Computed values

| Formula | Space group | Case | Functional | Result |
|---|---|---|---|---|
| Hf2Ni2AlBi | I-42d | - | r²SCAN | volume 18.5 Å³/atom |
| Al4C2SeS | I-4 | S on Se's site, in the growth that favours it most | r2SCAN with HSE06 band edges | formation energy with Fermi level at valence band top (charge 0) 0.01 eV |
| Co2AuCuSn4 | P-3m1 | - | HSE06 | bulk modulus 111 GPa |
| MgHfSb | P4/nmm | - | r²SCAN | resistivity times mean free path along worst axis 221 ×10⁻¹⁶ Ω m² |
| Li2AcUF8 | I-4 | - | r2SCAN+U | mean Bader charge (Li) 0.92 e; mean Bader charge (Ac) 2.49 e; mean Bader charge (U) 2.40 e; mean Bader charge (F) -0.84 e |
| LiVTe2 | C2/m | - | r²SCAN | largest atomic moment 2.14 μB; magnetisation 0.25 T; size of the spin polarisation at Fermi level 82 %; lead of parallel spins over the best other order 8 meV per magnetic atom |
| Co6OF11 | C2 | - | r2SCAN+U | mean electron mass 13.00 m_e |
| SrMn3O(PO4)3 | P21/m | - | r2SCAN+U | electron density of states mass 2.9 m_e; effective density of conduction states at 300 K 1.2e+20 per cm³; distance to the next conduction band of its spin 0.12 eV; hole mass 5.5 m_e; hole density of states mass 3.7 m_e; effective density of valence states at 300 K 1.8e+20 per cm³ |
| Mg4CuGa | C2/c | - | r²SCAN | plasma frequency 5.33 eV; rms Fermi velocity 7.71 ×10⁵ m/s; resistivity times mean free path 14.6 ×10⁻¹⁶ Ω m²; lowest plasma frequency 4.97 eV; highest plasma frequency 5.65 eV; resistivity times mean free path along best axis 13.4 ×10⁻¹⁶ Ω m² |
| BaZnTe2O7 | Ama2 | - | r²SCAN | calculated least direct gap slope with log volume -0.77 eV; hydrostatic bulk modulus 79.9 GPa |
| RbSc(SO4)2 | P-3m1 | - | r²SCAN | mean electronic permittivity 2.49 |
| Fe2MnAl | F-43m | - | r²SCAN | energy of formation -0.17 eV/atom |